| compound | symmetry | theory | energy above hull [meV/atom] | cohesive energy [eV/atom] | states at Fermi level [per eV per atom] | unenhanced Sommerfeld coefficient [mJ/(mol K²)] | density [g/cm³] | measured |
|---|---|---|---|---|---|---|---|---|
| GeV4Se8 | Imm2 | DFT (r2SCAN) | 4 | 4.13 | 0.39 | 12.0 | 5.38 | GeV4Se8 (cubic, F-43m): density 5.787 g/cm³ (calculated from X-ray cell) |
| anti-post-perovskite V3PN | - | DFT (r2SCAN) | 17 | 5.49 | 0.63 | 7.45 | 5.99 | - |